DFT results

With PBEsol, we obtain for Rb2LaYTe4 (space group P2/m) a unit cell volume (8 atoms) of 302.5 Å³ and a volume per atom of 37.82 Å³.

Calculations on CoMoSi (space group F-43m, #216) with PBEsol yield a volume of the unit cell (12 atoms) of 166.1 Å³ and a volume per atom of 13.84 Å³.

Calculations on BaNbN2 (space group P4/nmm) with r2SCAN yield a volume of the conventional unit cell of 137.4 Å³ and a number of formula units Z of 2.

Calculations on ZrSiO4 (space group F-43m) with rigid-ion Morse (force field) yield a unit cell volume of 584.9 Å³ and a number of atoms in the cell of 24.

With MACE-MPA-0 (machine-learned potential), we obtain for AgKC2 (space group P4/mmm, #123) a unit-cell volume of 99.60 Å³, a number of formula units Z of 1 and a volume per atom of 24.90 Å³.

With r2SCAN, we obtain for BaSiO3 (space group P212121) a volume of the conventional unit cell (20 atoms) of 321.6 Å³.

With MACE-MPA-0 (machine-learned potential), we obtain for tetragonal TiBaO3 (space group P4mm, #99) a unit cell volume of 67.18 Å³ and a number of atoms in the cell of 5.

Calculations on V3Sn2Cr3Li4O16 (space group P1, #1) with r2SCAN+U yield a cell volume V (Z = 1) of 286.7 Å³ and a volume per atom of 10.24 Å³.

Calculations on Zn2Cu2Sn3SiP8 (space group C2) with PBEsol yield a volume of the unit cell of 658.5 Å³ and a number of formula units Z of 2.

Calculations on Ca5Co2Sc2O12 (space group C2) with r2SCAN+U yield a unit cell volume (42 atoms) of 511.6 Å³.

With r2SCAN, we obtain for In2Ag7Ba3 (space group R-3m, #166) a volume of the conventional unit cell (hexagonal axes) of 925.9 Å³, a number of atoms in the cell of 36 and a volume per atom of 25.72 Å³.

With PET-OMat-S (machine-learned potential), we obtain for HfZrMg2S6 (space group R3, #146) a volume of the unit cell (hexagonal axes) of 635.6 Å³, a number of formula units Z of 3 and a volume per atom of 21.19 Å³.